Calculated properties

With PBEsol, we obtain for SnHf2SiO8 (C2/m) a lowest optical phonon at the zone centre (negative if imaginary) of 67.65 cm⁻¹, a mean electronic relative permittivity of 4.478, a mean linear thermal expansion coefficient at 300 K of 4.278 10⁻⁶/K, a mean Grüneisen parameter at 300 K of 1.022, a heat capacity at constant pressure at 300 K of 220.3 J/(mol K) and an entropy at 298.15 K of 205.4 J/(mol K).
Calculations on LaYAgZn (P4mm) with r2SCAN yield an energy above hull of 7 meV/atom, a cohesive energy of 3.42 eV/atom, a states at Fermi level of 0.68 per eV per atom, an unenhanced Sommerfeld coefficient of 6.40 mJ/(mol K²) and a density of 6.64 g/cm³.
Calculations on CaCo2Ga3 (Cmcm) with r2SCAN yield an isochoric heat capacity (50 K) of 38.4 J/(mol K), an isochoric heat capacity (100 K) of 93.6 J/(mol K), an isochoric heat capacity (200 K) of 130.8 J/(mol K), an isochoric heat capacity (298 K) of 140.4 J/(mol K), an isochoric heat capacity (600 K) of 147.6 J/(mol K) and an isochoric heat capacity (1000 K) of 148.8 J/(mol K).
Calculations on Ba2CuO4 (I4/mmm) with PBEsol+DMFT yield an electronic heat capacity coefficient γ of 2.401 mJ/(mol K²).